Calculated properties

formula	symmetry	case	lab value	method	remark	result
HfAuZn₂	F4̄3m, no. 216	-	-	MACE-MPA-0 (machine-learned potential)	without LO-TO splitting	highest zone-center phonon 157 cm-1
LaBi3Mo4N12	C2	-	-	HSE06	-	density 6.602 g/cm³; mean distance to the nearest neighbour 1.909 Å; lattice constant a 10.97 Å; lattice constant b 10.20 Å; lattice constant c 6.228 Å; β of the conventional cell 107.9 °
LuWO4	P2/c	-	-	r²SCAN+U+rVV10	-	density 10.04 g/cm³; energy above competing phases 8 meV/atom
LaCuIn2	Cmcm	-	-	PBEsol	-	formation energy -0.39 eV/atom
monoclinic hafnia	P2₁/c, no. 14	indium substitutional on hafnium adjacent to a niobium substitutional on hafnium (In_Hf–Nb_Hf)	-	PBE0	-	transition level above valence band (+1/0) 0.76 eV; transition level above valence band (0/-1) 4.38 eV; transition level above valence band (-1/-2) 5.20 eV
zinc-blende beryllium sulfide	-	+2% (001) biaxial strain	unstrained BeS (F-43m): band gap = 5.5 eV	RS-DDH	-	computed band gap 4.13 eV
PrHoH2Br4	P-6m2	-	-	r²SCAN+rVV10	-	formation energy -1.75 eV/atom
Hf₂Co	C2/m, no. 12	-	-	r2SCAN	-	magnetic moment 0.00 μB/atom
CaCuO2	P4/mmm	+1% biaxial strain in the (100) plane	-	HSE06	-	density of states within about 0.2 eV of the Fermi level 0.140 states/eV per atom; energy relative to the unstrained cell 1.423 meV/atom; mean in-plane stress, positive in tension 1.900 GPa
ZrTi₂AuC	P4/mmm, no. 123	-	-	r2SCAN	-	resistivity times mean free path along worst axis 29.2 ×10⁻¹⁶ Ω m²
Nb5Cu4Si4	I4/m	neutral Si vacancy, Si-rich	-	r2SCAN	-	unrelaxed formation energy 3.82 eV; change of net moment 0.0 μB
Ba₄PoSe₃	Pmmm, no. 47	-	-	r²SCAN shifted to the HSE06 gap+SOC	-	refractive index at long wavelengths 2.29; electronic permittivity 5.24; refractive index at 589 nm 2.55; birefringence at long wavelengths 0.009; birefringence at 589 nm 0.034; onset of direct absorption at 1 per μm 2.08 eV